non-crystalline Ge28As29Te23Se20 (at.%) was studied in r2SCAN+rVV10 (remark: a learned potential made the glass), where its harmonic heat capacity at 100 K equals 0.202 J/(g K), its harmonic heat capacity at 150 K equals 0.240 J/(g K), its harmonic heat capacity at 200 K equals 0.258 J/(g K), its harmonic heat capacity at 250 K equals 0.267 J/(g K), its harmonic heat capacity at 300 K equals 0.273 J/(g K) and its harmonic heat capacity at 400 K equals 0.278 J/(g K).
Within r2SCAN+rVV10, a neutral O vacancy defect (Vac_O) in α-Tl2Te2O5 (Wyckoff 4e, x = 0.23, y = 0.13, z = 0.74, oxygen-rich growth conditions) is found to have a formation energy E_f of 2.75 eV.
SrLaMgNbO6 [No. 7] was studied in r2SCAN meta-GGA, where its volumetric mass density equals 5.75 g/cc, its E_hull (compound itself excluded from the hull) equals -8 meV per atom and its cohesive energy of the solid equals 6.42 eV per atom.
ZrHg3 [No. 221] was studied in r2SCAN meta-GGA, where its relative increase in electrical resistivity with temperature at 300 K equals 0.34 % per K, its resistivity ρ at T = 77 K equals 8.5 micro-ohm cm, its 8 nm wire resistivity at 300 K along the best of three axes equals 50 micro-ohm cm, its current-weighted MFP at 300 K equals 3.4 nm, its τ_Drude (300 K) equals 5.7 fs and its electronic part of the thermal conductivity at 300 K derived from the electrical resistivity via the W–F law equals 19 W/m·K.
Within r2SCAN+U+rVV10, TlCr2Br6 [P-31m] is found to have a DOS at EF of 0.37 per eV per atom.
Within r2SCAN meta-GGA, Pd2AuSn4 [No. 12] is found to have a ΔEf of -0.28 eV per atom.
A Sn substitutional on Bi (Sn_Bi) in orthorhombic bismuth tungsten oxide [No. 29] (site at 0.02 0.08 0, multiplicity 4, Wyckoff letter a) was studied in r2SCAN with HSE06 band edges, where its E(+1/-1) - E_VBM equals 2.37 eV and its E_CBM - E(+1/-1) equals 0.99 eV.
Within r2SCAN+rVV10, Fr2LuAgBr6 [No. 225] is found to have a Vzz at the Fr nucleus of 0.00 ×10²¹ V/m², a Vzz at the Ag nucleus of 0.00 ×10²¹ V/m², a Vzz at the Lu nucleus of 0.00 ×10²¹ V/m², a Vzz at the Br nucleus of 15.5 ×10²¹ V/m², an asymmetry parameter η of the Br EFG tensor of 0.00 and an absolute value of the nuclear quadrupole coupling constant of bromine of 116 MHz.
Within r2SCAN meta-GGA, Sc3RuIr2Ge3 [No. 38] is found to have a Vzz at the Ru nucleus of 8.31 ×10²¹ V/m², an absolute value of the nuclear quadrupole coupling constant of ruthenium of 92.4 MHz and a frequency of the uppermost Ru NQR line of 27.5 MHz.
Rh2BiSb [No. 187] was studied in r2SCAN meta-GGA, where its L* equals 77, its a* value equals 1, its b* coordinate in CIELAB colour space equals 12 and its chroma in the CIE L*a*b* colour space equals 12.
Within r2SCAN + spin-orbit coupling, electrons in LaGa3(BO3)4 [R32] is found to have a thermoelectric power (TEP) at 300 K with doping of 1e+18 per cubic centimetre of -615 μV/K, a thermoelectric power (TEP) at 300 K with doping of 1e+19 per cubic centimetre of -418 μV/K, a thermoelectric power (TEP) at 300 K with doping of 1e+20 per cubic centimetre of -228 μV/K and a thermoelectric power (TEP) at 300 K with doping of 1e+21 per cubic centimetre of -72 μV/K.
Within revTPSS, SrMn2Co2Al2Ge2 [P4mm] (remark: the magnetic order is undecided) is found to have a site magnetic moment (max.) of 2.30 μB, a magnetisation μ0M of 0.38 T, an abs((N_↑ − N_↓)/(N_↑ + N_↓)) at EF of 35 % and a ferromagnetic stabilization energy relative to the lowest competing magnetic order of 1 meV per magnetic atom.
AgAsO4 [C2/c] was studied in r2SCAN+rVV10, where its volumetric mass density equals 4.78 g/cc, its E_hull (compound itself excluded from the hull) equals 99 meV per atom and its cohesive energy of the solid equals 3.69 eV per atom.
Within r2SCAN+rVV10, non-crystalline Si0.83Zr0.17O1.556N0.296 (remark: a learned potential made the glass; this method failed its lab check; its conductivities tend to be low) is found to have a thermal conductivity at 600 K from Allen-Feldman theory of 0.998 W/m·K.
Hf3Te2 [No. 139] was studied in r2SCAN+rVV10, where its nearest-neighbour bond length d(Hf–Te) equals 2.92 Å.
Within r2SCAN + spin-orbit coupling, CB electrons in RbNdO2 [No. 166] is found to have a thermoelectric power (TEP) at 600 K with doping of 1e+18 per cubic centimetre of -624 μV/K, a thermoelectric power (TEP) at 600 K with doping of 1e+19 per cubic centimetre of -426 μV/K, a thermoelectric power (TEP) at 600 K with doping of 1e+20 per cubic centimetre of -234 μV/K and a thermoelectric power (TEP) at 600 K with doping of 1e+21 per cubic centimetre of -81 μV/K.
CB electrons in cubic rubidium trifluorocadmate was studied in r2SCAN + spin-orbit coupling, where its thermoelectric power (TEP) at 600 K with doping of 1e+18 per cubic centimetre equals -480 μV/K, its thermoelectric power (TEP) at 600 K with doping of 1e+19 per cubic centimetre equals -285 μV/K and its thermoelectric power (TEP) at 600 K with doping of 1e+20 per cubic centimetre equals -114 μV/K.
La8SiSb5 [No. 82] was studied in r2SCAN+rVV10, where its Sb 5s PDOS per atom integrated over occupied states equals 1.5, its centroid of the occupied Sb 5s PDOS (EF = 0) equals -9.27 eV, its Sb 5p PDOS per atom integrated over occupied states equals 3.6 and its centroid of the occupied Sb 5p PDOS (EF = 0) equals -2.55 eV.
Within r2SCAN meta-GGA, the (10-11) surface plane of NiPt3 [No. 194] (NiPt termination above 2 Pt) is found to have a surface energy of 1.76 J/m^2.
non-crystalline (Ta2O5)0.262(ZrO2)0.462(Y2O3)0.154(Sc2O3)0.123 was studied in r2SCAN+rVV10 (remark: a learned potential made the glass), where its Cahill–Pohl κ_min at 300 K equals 0.92 W/m·K, its high-temperature minimum thermal conductivity (Cahill model) equals 1.0 W/m·K, its longitudinal wave velocity equals 5.01 km/s and its S-wave velocity equals 2.58 km/s.
Within DFT (PBEsol), Na3Sr3P2Sb [No. 189] is found to have a minimum optical phonon frequency ω_min at the Γ point (imaginary modes negative) of 75.55 cm^-1.
Within r2SCAN+U, Li2CoSnO4 [P2/m] is found to have a theoretical minimum direct band gap of 2.49 eV and a theoretical electronic band gap Eg with SOC included of 2.49 eV.
The (110) surface of monoclinic AlNbO4 [C2/m] (7.2 Å film) was studied in DFT (PBEsol), where its valence band maximum below the vacuum level equals 7.17 eV.
Ru2O2F3 [C2/c] was studied in r2SCAN meta-GGA, where its distance to the convex hull equals 0.0 meV per atom, its cohesive energy of the solid equals 4.61 eV per atom and its volumetric mass density equals 6.22 g/cc.